Within r2SCAN meta-GGA, the (510) surface of TiW4 in C2/m is found to have a surface energy σ of 3.19 J/m2.

a (10-11)-oriented BaAgP surface in P63/mmc (half a layer of Ba termination above Ag) was studied in r2SCAN+rVV10, where its surface energy σ equals 0.88 J/m2.

A (10-10)-oriented surface of majindeite (Mg2Mo3O8) (half a layer of O termination above O) was studied in r2SCAN+U, where its surface energy σ equals 2.16 J/m2.

Within r2SCAN+rVV10, a (10-14)-oriented LaPd3H6 surface in R3 is found to have a surface energy σ of 0.84 J/m2.

Within r2SCAN+rVV10, a (201)-oriented Sn3S4 surface in C2/m is found to have a surface energy σ of 0.22 J/m2.

Within r2SCAN meta-GGA, a (001)-oriented Hf2NbC3 surface in I4/mmm (6.8 Å slab) is found to have a surface energy σ of 1.85 J/m2.

The (20-21) surface of Y2AlC in P63/mmc was studied in r2SCAN meta-GGA (remark: perhaps lowered by a distortion), where its surface energy σ equals 0.77 J/m2.

The (110) surface of IrRhZnSn in F-43m (11.0 Å film) was studied in r2SCAN meta-GGA, where its surface energy σ equals 1.26 J/m2.

Within r2SCAN meta-GGA, a (1-10)-oriented Tl2Mg7Zn15Te24 surface in P1 is found to have a surface energy σ of 0.27 J/m2.

a (110)-oriented Nb3Rh surface in Pm-3n (half a layer of Nb termination above Nb and Rh) was studied in r2SCAN meta-GGA, where its surface energy σ equals 2.82 J/m2.

a (100)-oriented Pd5CdP surface in P4/mmm (half a layer of Pd2Cd termination above Pd3P) was studied in r2SCAN meta-GGA, where its surface energy σ equals 1.53 J/m2.

a (100)-oriented Pt5Cu2Ga surface in Pbam (5.4 Å slab) was studied in BEEF-vdW (remark: doubtful: it includes the strain energy of another functional's geometry), where its surface energy σ equals 1.74 J/m2.

Within r2SCAN meta-GGA, the (110) surface of Sc3MgO in Pm-3m (ending in half a plane of Sc over ScMgO) is found to have a surface energy σ of 1.54 J/m2.

The (301) surface of GaVO4 in I-4 was studied in r2SCAN meta-GGA (remark: may be polar), where its surface energy σ equals 0.82 J/m2.

a (210)-oriented Rb2CrO4 surface in Pnma (non-spin-polarized) was studied in r2SCAN meta-GGA, where its surface energy σ equals 0.30 J/m2.

a (122)-oriented Na2Cu5Si4O14 surface in P-1 (O (out of SiO) termination above O, Si, Si (out of SiO) and O) was studied in r2SCAN meta-GGA, where its surface energy σ equals 0.89 J/m2.

a (112)-oriented BaPd2InSn surface in P4/nmm was studied in r2SCAN meta-GGA, where its surface energy σ equals 0.76 J/m2.

Within HSE06 hybrid DFT, the (100) surface of Pb4Se3Te in Imm2 (15.5 Å film) (remark: doubtful: it includes the strain energy of another functional's geometry) is found to have a surface energy σ of 0.16 J/m2.

Within HSE06 hybrid DFT, the (110) surface of FeIr2Ni8 in C2/m (3.4 Å film) (remark: doubtful: it includes the strain energy of another functional's geometry) is found to have a surface energy σ of 2.14 J/m2.

Within r2SCAN meta-GGA, a (0001)-oriented BaMg2N2 surface in P-3m1 is found to have a surface energy σ of 0.67 J/m2.

a (101)-oriented Sr2AuTe surface in Cmcm was studied in r2SCAN+rVV10, where its surface energy σ equals 0.53 J/m2.

Within r2SCAN meta-GGA, the (21-30) surface of low-temperature phase MnBi in P63/mmc is found to have a surface energy σ of 0.71 J/m2.

Within PET-OMat-S (machine-learned potential), a (101)-oriented Zr4PtGa surface in P4/mcc (6.3 Å slab) is found to have a surface energy σ of 1.62 J/m2.

The (101) surface of ScIrGe in Pnma (ending in ScGe over Sc) was studied in r2SCAN meta-GGA, where its surface energy σ equals 1.60 J/m2.